{"formula": "Mg₃Cd₂ZnTe₆", "sg": "P-4m2", "case": "+0.5% uniaxial strain along [001]", "xc": "GGA-PBEsol", "energy relative to the unstrained structure [meV/atom]": 0.051, "tension-positive uniaxial stress [GPa]": 0.125}
{"formula": "Zr₃Ni₄Ge₂Si₂", "sg": "Immm", "case": "+1% biaxial strain in the (010) plane", "xc": "PET-OMat-S (machine-learned potential)", "energy relative to the unstrained structure [meV/atom]": 2.683, "mean biaxial stress (tension positive) [GPa]": 2.884}